Simulation summary

[r2SCAN+rVV10] epsilon-bismuth sesquioxide: conventional cell volume = 346.2 Å³, number of formula units Z = 4
[r2SCAN+U] monoclinic NiVO₄ [No. 12]: conventional cell volume = 266.6 Å³, number of formula units Z = 4
[r²SCAN] cubic calcium zirconium trioxide [No. 221]: conventional cell volume = 69.52 Å³, number of atoms in the cell = 5
[r²SCAN] tetragonal ordered Zr₂Sn₀.₇₅Ge₀.₂₅ [No. 89]: conventional cell volume (12 atoms) = 266.7 Å³, volume per atom = 22.23 Å³